PBE run on MgHg7O8 (space group P3m1) finished: conventional cell volume = 284.1 Å³, number of formula units Z = 1
r²SCAN+D3(BJ) run on VTi₄N₄ (space group I4/m) finished: unit cell volume (Z = 2) = 180.5 Å³, volume per atom = 10.03 Å³
optB88-vdW run on ErVO4 (space group I41/amd) finished: unit cell volume (Z = 4) = 315.6 Å³, volume per atom = 13.15 Å³
PBE run on TaC (tantalum carbide) (space group F4̄3m) finished: unit cell volume (Z = 4) = 113.0 Å³
PBE run on Al2PSb (space group P3m1) finished: unit cell volume = 100.8 Å³, number of atoms in the cell = 4
r2SCAN run on LiBC2N4 (space group Pc) finished: cell volume (Z = 2) = 97.12 Å³
r²SCAN+D3(BJ)-ATM run on alpha-magnesium pyrovanadate finished: cell volume V (Z = 4) = 509.8 Å³
HSE06 run on NiGa4 (space group P3121) finished: volume of the conventional unit cell = 241.3 Å³, number of formula units Z = 3
r2SCAN run on Al₂Ge₂O₇ (space group P2₁/c) finished: volume of the unit cell = 249.9 Å³, number of formula units Z = 2
PBE+D3 run on PbInLi₂ (space group Fm3̄m) finished: unit cell volume (16 atoms) = 323.5 Å³
MACE-MPA-0 (machine-learned potential) run on Sc4RuCo2Zn (space group R-3m) finished: unit-cell volume (hexagonal axes, 24 atoms) = 393.7 Å³
MACE-MPA-0 (machine-learned potential) run on LaCdO2Br (space group I4mm) finished: conventional cell volume (10 atoms) = 216.2 Å³
PBEsol run on AuW₂ (space group C2/m) finished: cell volume V (12 atoms) = 193.6 Å³, volume per atom = 16.13 Å³
HSE06 run on CuAu₅Ag (space group Imm2) finished: volume of the conventional unit cell = 236.3 Å³, number of formula units Z = 2, volume per atom = 16.88 Å³
r2SCAN run on Ga₉Rh₂Ba (space group P6/mmm) finished: unit cell volume = 227.0 Å³, number of atoms in the cell = 12
r2SCAN run on ScPt₂CuO₆ (space group P1̄) finished: cell volume V (Z = 2) = 225.8 Å³
r²SCAN+rVV10 run on ScHgCsF₆ (space group Pmmm) finished: unit cell volume (9 atoms) = 172.0 Å³
PBE+D3(BJ) run on Zn₆YLiP₅ (space group I4mm) finished: unit-cell volume (26 atoms) = 449.3 Å³
r2SCAN run on In₂Ni₃ (space group P3̄m1) finished: unit-cell volume = 77.47 Å³, number of formula units Z = 1
MACE-MPA-0 (machine-learned potential) run on In₄Ir₅Fe (space group P4/mmm) finished: unit cell volume (Z = 1) = 164.3 Å³
MACE-MPA-0 (machine-learned potential) run on AlAg₂Ti₃ (space group P4/mmm) finished: cell volume (6 atoms) = 101.2 Å³, volume per atom = 16.86 Å³
PBEsol run on Pd₄Se₄TeS₃ (space group P1) finished: unit cell volume = 250.6 Å³, number of atoms in the cell = 12
PBEsol run on MoB₂ (molybdenum diboride) (space group P6₃/mmc) finished: unit-cell volume = 108.3 Å³, number of atoms in the cell = 12
r2SCAN run on InAgLi₂ (space group F4̄3m) finished: unit cell volume = 280.2 Å³, number of atoms in the cell = 16
EAM (force field) run on AuPt (space group P6₃/mmc) finished: unit cell volume = 63.84 Å³, number of atoms in the cell = 4, volume per atom = 15.96 Å³
r²SCAN+rVV10 run on alpha-lead(II) oxide finished: unit cell volume = 79.32 Å³, number of atoms in the cell = 4
r²SCAN+rVV10 run on Ca12Bi4PN3 (space group Im-3m) finished: unit-cell volume = 995.6 Å³, number of formula units Z = 2
LDA run on RuTi (space group R-3m) finished: unit-cell volume (hexagonal axes, Z = 3) = 82.68 Å³, volume per atom = 13.78 Å³
r2SCAN run on Sc4MgPtCu2 (space group R-3m) finished: volume of the unit cell (hexagonal axes, Z = 3) = 444.5 Å³
PBEsol run on cubic perovskite potassium lead tribromide (space group Pm3̄m) finished: unit cell volume (Z = 1) = 201.5 Å³, volume per atom = 40.30 Å³
r2SCAN run on hexagonal Laves phase Co₂Mg finished: unit cell volume = 157.9 Å³, number of atoms in the cell = 12
r2SCAN run on SnTi₃ (space group Pmmn) finished: cell volume (8 atoms) = 143.0 Å³, volume per atom = 17.87 Å³